Simulation summary

1. Au4 Ca1 Mg2 Y1 (space group P4/mmm, No. 123): DFT (r2SCAN) mean Bader charge (Ca) 1.40 e, mean Bader charge (Y) 1.78 e, mean Bader charge (Mg) 1.54 e, mean Bader charge (Au) -1.57 e
2. Rb2Tl2Cl5 (space group Ima2): r2SCAN+rVV10 mean Bader charge (Rb) 0.88 e, mean Bader charge (Tl) 0.87 e, mean Bader charge (Cl) -0.70 e
3. Fe2 Ge1 Pd6 (space group Fmmm, No. 69): DFT (r2SCAN) mean Bader charge (Fe) 0.81 e, mean Bader charge (Pd) -0.35 e, mean Bader charge (Ge) 0.46 e
4. Li1 Mg6 O8 Sc1 (space group P4/mmm, No. 123): DFT (r2SCAN) mean Bader charge (Li) 0.89 e, mean Bader charge (Mg) 1.74 e, mean Bader charge (Sc) 2.06 e, mean Bader charge (O) -1.68 e
5. Ca1 Pt1 Zr1 (space group P4/nmm, No. 129): DFT (r2SCAN) mean Bader charge (Ca) 1.35 e, mean Bader charge (Zr) 1.43 e, mean Bader charge (Pt) -2.78 e
6. As4 La2 Ni1 Rh3 (space group P-4m2, No. 115): DFT (r2SCAN) mean Bader charge (La) 1.59 e, mean Bader charge (Ni) -0.04 e, mean Bader charge (Rh) -0.53 e, mean Bader charge (As) -0.39 e
7. Nb1 Pd14 Sc1 (space group P4/mmm, No. 123): DFT (r2SCAN) mean Bader charge (Sc) 1.66 e, mean Bader charge (Nb) 1.57 e, mean Bader charge (Pd) -0.23 e
8. Ag4 Ge2 Si2 Y3 (space group Immm, No. 71): DFT (r2SCAN) mean Bader charge (Y) 1.70 e, mean Bader charge (Ag) -0.46 e, mean Bader charge (Ge) -1.15 e, mean Bader charge (Si) -0.48 e
9. Ba2Au3GaSb4 (space group P-4m2): r2SCAN+rVV10 mean Bader charge (Ba) 1.35 e, mean Bader charge (Au) -0.77 e, mean Bader charge (Ga) 0.07 e, mean Bader charge (Sb) -0.11 e
10. Co3RhIr4 (space group Pmma): DFT (r2SCAN) mean Bader charge (Co) 0.51 e, mean Bader charge (Rh) -0.02 e, mean Bader charge (Ir) -0.38 e
11. Cs4YF7 (space group C2/m): DFT (r2SCAN) mean Bader charge (Cs) 0.90 e, mean Bader charge (Y) 2.37 e, mean Bader charge (F) -0.86 e
12. Na2GeO2(OH)2·5H2O (space group P2_1, No. 4): r2SCAN+rVV10 mean Bader charge (Na) 0.89 e, mean Bader charge (Ge) 2.43 e, mean Bader charge (O) -1.30 e, mean Bader charge (H) 0.62 e
13. Ag1 Ca1 S3 Sc1 (space group Cmcm, No. 63): DFT (r2SCAN) mean Bader charge (Ag) 0.21 e, mean Bader charge (Ca) 1.56 e, mean Bader charge (Sc) 1.87 e, mean Bader charge (S) -1.21 e
14. Au4 Bi2 Sb1 Sn1 (space group I4/mmm, No. 139): r2SCAN+rVV10 mean Bader charge (Au) -0.64 e, mean Bader charge (Sn) 0.77 e, mean Bader charge (Bi) 0.64 e, mean Bader charge (Sb) 0.50 e
15. Mg2NiSn2 (space group I41/amd): DFT (r2SCAN) mean Bader charge (Mg) 1.50 e, mean Bader charge (Ni) -1.15 e, mean Bader charge (Sn) -0.92 e
16. Bi1 Hf1 Ti3 (space group C2/m, No. 12): DFT (r2SCAN) mean Bader charge (Hf) 0.29 e, mean Bader charge (Ti) 0.37 e, mean Bader charge (Bi) -1.39 e
17. Mn2 O6 Ti1 (space group C2/m, No. 12): r2SCAN+U+rVV10 mean Bader charge (Mn) 1.99 e, mean Bader charge (Ti) 2.37 e, mean Bader charge (O) -1.06 e
18. C12H8CuN5S2 (space group P-1, No. 2): r2SCAN+rVV10 mean Bader charge (Cu) 0.80 e, mean Bader charge (C) 0.45 e, mean Bader charge (N) -1.39 e, mean Bader charge (H) 0.09 e, mean Bader charge (S) 0.05 e
19. Ag1 La1 Se3 Sn1 (space group Cmcm, No. 63): r2SCAN+rVV10 mean Bader charge (Ag) 0.11 e, mean Bader charge (La) 1.80 e, mean Bader charge (Sn) 1.01 e, mean Bader charge (Se) -0.97 e
20. Ge3 In1 Sr4 (space group Pmm2, No. 25): DFT (r2SCAN) mean Bader charge (Sr) 1.32 e, mean Bader charge (In) -1.10 e, mean Bader charge (Ge) -1.40 e
21. Mo2 Pt1 Ta3 (space group P4/mmm, No. 123): DFT (r2SCAN) mean Bader charge (Ta) 0.87 e, mean Bader charge (Mo) -0.54 e, mean Bader charge (Pt) -1.53 e
22. Ag1 Au1 Ba6 Rh1 (space group P-31c, No. 163): DFT (r2SCAN) mean Bader charge (Ba) 0.86 e, mean Bader charge (Rh) -1.99 e, mean Bader charge (Ag) -1.54 e, mean Bader charge (Au) -1.60 e
23. PdSe2 (space group C2/c): DFT (r2SCAN) mean Bader charge (Pd) 0.21 e, mean Bader charge (Se) -0.10 e
24. Bi2 Fr1 Na2 Rb3 (space group P3m1, No. 156): r2SCAN+rVV10 mean Bader charge (Fr) 0.56 e, mean Bader charge (Rb) 0.67 e, mean Bader charge (Na) 0.74 e, mean Bader charge (Bi) -2.03 e